Computed values

crystal & symmetry & case & functional & remark & (+2/+1) level relative to the valence band maximum [eV] & (+2/+1) level's depth below the conduction band minimum [eV] & (+1/0) level relative to the valence band maximum [eV] & (+1/0) level's depth below the conduction band minimum [eV] \\
\hline
ordered Hg$_{0.25}$Cd$_{0.75}$S & P$\bar{4}$3m & Cd$_{\mathrm{i}}$ center & r²SCAN+rVV10 with HSE06 band edges & further charges may be stable & 1.61 & 0.06 & 1.65 & 0.01 \\